Simulation summary

r2SCAN+rVV10 run on AgHg2InTe4 in I-42m, #121 finished: Pugh's ductility index (B/G) = 3.28, longitudinal wave velocity = 2.99 km/s, shear sound velocity = 1.39 km/s, v_m = 1.57 km/s, Debye temperature = 144 K, κ_min = 0.31 W/mK
r²SCAN run on SrZnOSe in P6_3mc, #186 finished: root mean square atomic displacement (Sr, ∥ c, 298 K) = 0.116 Å, u_rms of Sr perpendicular to c at 298 K = 0.089 Å, root mean square atomic displacement (Zn, ∥ c, 298 K) = 0.096 Å, u_rms of Zn perpendicular to c at 298 K = 0.111 Å, root mean square atomic displacement (O, ∥ c, 298 K) = 0.096 Å, u_rms of O perpendicular to c at 298 K = 0.101 Å
r2SCAN+rVV10 run on RbSnGeTe3 in Cmcm, #63 finished: absorptive part ε_2 of the interband dielectric function averaged from 800 to 2500 nm = 4.9
r2SCAN+rVV10 run on melonite (nickel ditelluride) finished: G-modulus = 27 GPa, tensile modulus = 69 GPa
GGA-PBEsol run on hexagonal tricobalt nitride, +0.8% biaxial strain parallel to (10-10) finished: magnetization M = 0.63 Bohr magnetons per atom
r2SCAN+rVV10 run on Y2GaSb in Cmcm, #63 finished: absorptive part ε_2 of the interband dielectric function averaged from 800 to 2500 nm = 15
r²SCAN run on LiY2IrO6 in P2_1/c, #14 finished: Curie-Weiss temperature θ_CW = -13 K
r2SCAN+rVV10 run on Cd5S2Se3 in I-4m2 finished: calculated widest DOS gap near the Fermi level E_F = 1.154 eV, calculated HOMO-LUMO gap = 1.154 eV
r²SCAN run on Sr7Al3N2 in Cmmm, #65 finished: V_zz at the N nucleus = 1.27 ×10²¹ V/m², N quadrupolar asymmetry parameter η_Q = 0.95, magnitude of the N quadrupole coupling constant = 0.626 MHz, frequency of the uppermost N NQR line = 0.618 MHz
r²SCAN run on K3TmF6 in P2_1/c, #14 (remark: 4f levels left out) finished: convex hull distance ΔE_hull = 15 meV atom⁻¹, theoretical density = 3.67 g/cm3
r²SCAN run on SrSnF6 in Fm-3m (remark: has imaginary modes) finished: highest infrared-active longitudinal optical mode frequency = 623 cm-1
r2SCAN+U run on Ag2CoF6 in P2_1/c, #14 finished: calculated smallest direct band-gap energy E_g,dir = 0.40 eV
r²SCAN run on BaMgSn in Pnma, #62 finished: convex hull distance ΔE_hull = 27 meV atom⁻¹, atomization energy per atom = 3.01 eV/atom, theoretical density = 4.77 g/cm3, spin-orbit-corrected formation energy per atom = -0.674 eV/atom
HSE run on Cm2CBr2 in P-3m1, #164 finished: calculated smallest direct band-gap energy E_g,dir = 0.39 eV
r²SCAN run on SrCu9Al4 in I4/mcm, #140, (001) facet (remark: on (001), next to Cu) finished: r2SCAN activation energy for H2 dissociation from the gas phase = 0.16 eV, DFT-r2SCAN reaction barrier for H2 dissociation from the adsorbed molecular precursor = 0.24 eV, energy of the H2 dissociation transition state with the r2SCAN functional = 0.16 eV, H2 dissociated-state energy with the fragments next to each other (r2SCAN meta-GGA) = -0.76 eV
HSE06+SOC run on x-Ca2SiO4 in P21/c, holes (remark: The holes are so heavy that they may hop rather than move in bands, which the calculation assumes) finished: Seebeck coefficient (1e+18 cm⁻³ doping, 300 K) = 770 uV/K, Seebeck coefficient (1e+19 cm⁻³ doping, 300 K) = 571 uV/K, Seebeck coefficient (1e+20 cm⁻³ doping, 300 K) = 372 uV/K, Seebeck coefficient (1e+21 cm⁻³ doping, 300 K) = 168 uV/K